First-principles data

Calculations on tetragonal perovskite SrHfO₃ with r2SCAN yield a unit cell volume of 273.6 Å³ and a number of atoms in the cell of 20.